DFT-PBEsol gives CuIr₃Hf₂Si₄ [#115] a volume of the unit cell (Z = 1) of 151.2 Å³.
DFT-r2SCAN predicts that Ni3Se8 [R-3] has a conventional cell volume (hexagonal axes) of 638.6 Å³ and a number of formula units Z of 3.
MACE-MPA-0 (machine-learned potential) gives antifluorite Li₂S [#225] a unit cell volume (12 atoms) of 188.2 Å³ and a volume per atom of 15.68 Å³.
EAM (force field) gives Al₅Co₂ [#194] a unit-cell volume (Z = 4) of 376.4 Å³.
MACE-MPA-0 (machine-learned potential) predicts that Hf₅Si [#155] has a unit cell volume (hexagonal axes, 18 atoms) of 369.1 Å³ and a volume per atom of 20.50 Å³.
PET-OMat-S (machine-learned potential) gives bcc V a unit-cell volume (2 atoms) of 26.87 Å³.
SG4 predicts that YKSe₂ [#160] has a cell volume (hexagonal axes, 12 atoms) of 341.0 Å³.
DFT-PBEsol gives SnGeTe₂ [#123] a volume of the conventional unit cell of 113.9 Å³, a number of atoms in the cell of 4 and a volume per atom of 28.48 Å³.
DFT-r2SCAN predicts that Al₂Zn₂Ba [#139] has a unit-cell volume of 221.9 Å³ and a number of formula units Z of 2.
optB88-vdW gives Hf₃Si₂ [#127] a conventional cell volume (10 atoms) of 181.5 Å³.
r2SCAN+rVV10 gives SnHgLi₂Te₄ [#82] a unit cell volume (16 atoms) of 521.6 Å³.
PET-MAD-S 1.6 (machine-learned potential) gives LiAgAl2S4 [I-4] a unit cell volume of 329.7 Å³ and a number of atoms in the cell of 16.
SevenNet-l3i5 (machine-learned potential) predicts that PtCoGe₂Si₂ [#166] has a unit cell volume (hexagonal axes) of 276.8 Å³, a number of atoms in the cell of 18 and a volume per atom of 15.38 Å³.
PET-OMat-S+D3(BJ) (machine-learned potential) predicts that SnCa₂O₄ [#55] has a cell volume V of 184.1 Å³ and a number of formula units Z of 2.
DFT-HSE06 predicts that AgB [#139] has a unit-cell volume of 114.3 Å³ and a number of atoms in the cell of 8.
DFT-PBE predicts that Ca2HfTeO6 [C2/m] has a unit cell volume of 275.3 Å³, a number of formula units Z of 2 and a volume per atom of 13.76 Å³.
BEEF-vdW predicts that InLi₂CaS₄ [#121] has a cell volume V (Z = 2) of 352.0 Å³ and a volume per atom of 22.00 Å³.
DFT-r2SCAN gives AlB₂ [#191] a cell volume V of 25.36 Å³, a number of atoms in the cell of 3 and a volume per atom of 8.453 Å³.
MACE-MPA-0 (machine-learned potential) gives Ga₃AlCo₄Y₂ [#38] a volume of the conventional unit cell of 327.5 Å³, a number of atoms in the cell of 20 and a volume per atom of 16.37 Å³.
PET-MAD-S 1.6 (machine-learned potential) gives ZrAu₂K₂Te₄ [#5] a volume of the conventional unit cell of 1182 Å³ and a number of formula units Z of 4.
SCAN predicts that Mo₃V₄Ti [#123] has a volume of the conventional unit cell (8 atoms) of 114.8 Å³.
vdW-DF3-opt2 predicts that PtSnHfSe₆ [#156] has a cell volume (9 atoms) of 216.8 Å³.
DFT-PBE gives CoTaP [#62] a conventional cell volume of 152.8 Å³ and a number of atoms in the cell of 12.
PBE+U gives AgRh₂Mn₇O₁₂ [#5] a conventional cell volume (44 atoms) of 527.1 Å³.